Computed values

MS1 gives SnGe2As3 [Cm, #8] (remark: doubtful: it includes the strain energy of another functional's geometry) an energy of mixing ΔE_mix (reference states: GeAs and SnAs, both in space group C2/m) of 17.22 meV atom⁻¹.